DFT (r2SCAN) run on Zr4RuCu (P4/mmm) finished: energy above hull (E_hull) = 28 meV/atom, cohesive energy per atom = 5.77 eV/atom, total density of states (TDOS) at EF = 0.63 per eV per atom, Sommerfeld parameter γ from the bare DOS at EF = 8.82 mJ/(mol K²), ρ_calc = 7.60 g/cm3
DFT (r2SCAN) run on Ca2Au6Sb (P-3m1) finished: energy above hull (E_hull) = 43 meV/atom, cohesive energy per atom = 3.59 eV/atom, total density of states (TDOS) at EF = 0.32 per eV per atom, Sommerfeld parameter γ from the bare DOS at EF = 6.75 mJ/(mol K²), ρ_calc = 11.71 g/cm3, spin-orbit-corrected formation energy per atom = -0.557 eV/atom
r2SCAN+U run on CoMnPtO6 (P-31c) finished: energy above hull (E_hull) = 134 meV/atom, total density of states (TDOS) at EF = 0.36 per eV per atom, Sommerfeld parameter γ from the bare DOS at EF = 7.74 mJ/(mol K²), ρ_calc = 7.92 g/cm3, spin-orbit-corrected formation energy per atom = -1.072 eV/atom
DFT (r2SCAN) run on MgHfCoRh (P4mm) finished: energy above hull (E_hull) = 63 meV/atom, cohesive energy per atom = 5.07 eV/atom, total density of states (TDOS) at EF = 0.34 per eV per atom, Sommerfeld parameter γ from the bare DOS at EF = 3.16 mJ/(mol K²), ρ_calc = 9.78 g/cm3, spin-orbit-corrected formation energy per atom = -0.511 eV/atom
DFT (r2SCAN) run on LaMg2Ni9 (R-3m) finished: vibrational entropy S_vib at T = 50 K = 25 J/(mol K), vibrational entropy S_vib at T = 100 K = 106 J/(mol K), vibrational entropy S_vib at T = 200 K = 258 J/(mol K), vibrational entropy S_vib at T = 298 K = 365 J/(mol K), vibrational entropy S_vib at T = 600 K = 566 J/(mol K), vibrational entropy S_vib at T = 1000 K = 718 J/(mol K)
DFT (r2SCAN) run on amorphous NiZrSi alloy (atomic ratio Ni:Zr:Si = 54:19:27) (remark: a learned potential made the glass) finished: phonon contribution to the entropy at room temperature = 3.48 k_B per atom, vibrational zero-point energy = 39.9 meV/atom
DFT (r2SCAN) run on LaYZnIn (F-43m) finished: energy above hull (E_hull) = 57 meV/atom, cohesive energy per atom = 3.46 eV/atom, total density of states (TDOS) at EF = 0.80 per eV per atom, Sommerfeld parameter γ from the bare DOS at EF = 7.52 mJ/(mol K²), ρ_calc = 6.27 g/cm3
DFT (r2SCAN) run on WFe2Ir (I-4m2) finished: energy above hull (E_hull) = 152 meV/atom, cohesive energy per atom = 6.12 eV/atom, total density of states (TDOS) at EF = 0.72 per eV per atom, Sommerfeld parameter γ from the bare DOS at EF = 6.76 mJ/(mol K²), ρ_calc = 15.17 g/cm3, spin-orbit-corrected formation energy per atom = -0.010 eV/atom